Simulation summary

Al₁₄V (P4₂/mnm) was studied in r²SCAN, where its total magnetic moment equals 0.00 μB per formula unit.
Gd₂HPt₆ (R3m) was studied in r²SCAN, where its total magnetic moment equals 14.00 μB per formula unit.
BiPtTm (F4̄3m) was studied in r²SCAN (remark: 4f moments left out), where its total magnetic moment equals 0.00 μB per formula unit.
FeSe (ferrous selenide) (R3̄m) was studied in r²SCAN, where its total magnetic moment equals 0.00 μB per formula unit.
Within r2SCAN+rVV10, BrH₂I₃U₂ (P3m1) is found to have a total magnetic moment of 0.00 μB per formula unit.
CLiMg₂Sc₂Ti₂ (R3̄m) was studied in PBEsol, where its total magnetic moment equals 0.00 μB per formula unit.
Within r2SCAN+U, B₂CoCuO₅ (C2/c) is found to have a total magnetic moment of 0.00 μB per formula unit.
Fe₈GaGe₂ (Immm) was studied in r²SCAN, where its total magnetic moment equals 20.11 μB per formula unit.
FeF₂ (ferrous fluoride) (P4₂/mnm) was studied in HSEsol, where its total magnetic moment equals 0.00 μB per formula unit.
Within r2SCAN+rVV10, Co₃Fe₂Mn₄NiPd₂ (I4mm) (remark: another spin order may be lower) is found to have a total magnetic moment of 28.31 μB per formula unit.
Within r²SCAN, OPt₂Ti₄ (Fd3̄m) is found to have a total magnetic moment of 0.97 μB per formula unit.
Li₂FeS₂ (dilithium iron disulfide) (Pc) was studied in r²SCAN, where its total magnetic moment equals 0.00 μB per formula unit.
NaMn2F7 (C2/c) was studied in PBE, where its total magnetic moment equals 8.0 μB per formula unit.
Within WC, CuF₆Mo (P3̄) (remark: another spin order may be lower) is found to have a total magnetic moment of 2.29 μB per formula unit.
rutile nickel difluoride (P4₂/mnm) was studied in HSE03, where its total magnetic moment equals 0.00 μB per formula unit.
Within HSE06, TaMnS4 (P2/m) is found to have a total magnetic moment of 4.0 μB per formula unit.